Simulation summary

At the CHGNet 0.3.0 (machine-learned potential) level, marcasite chromium diantimonide (remark: not the ground state) shows a unit-cell volume (Z = 2) of 136.4 Å³.
According to DFT-HSE06, magnesium bismuth antimonide (Mg3BiSb) (No. 11) has a volume of the unit cell of 269.2 Å³ and a number of atoms in the cell of 10.
According to rev-vdW-DF2, Hf2S2SeTe (No. 6) has a unit-cell volume of 149.4 Å³, a number of formula units Z of 1 and a volume per atom of 24.90 Å³.
At the DFT-HSE06 level, Ra2ZnWO6 (Fm-3m) shows a unit cell volume of 558.4 Å³ and a number of atoms in the cell of 40.
According to rev-vdW-DF2, Hf2SSe2Te (No. 6) has a unit cell volume (6 atoms) of 155.2 Å³.
According to r2SCAN+rVV10, zinc telluride (No. 136) has a conventional cell volume of 236.6 Å³ and a number of formula units Z of 4.
According to DFT-PBEsol, lutetium protactinium nitride (LuPa3N4) (No. 129) has a cell volume (Z = 2) of 229.6 Å³.
At the DFT-r2SCAN level, NbMo3W2CN5 (No. 6) shows a cell volume V (12 atoms) of 123.4 Å³.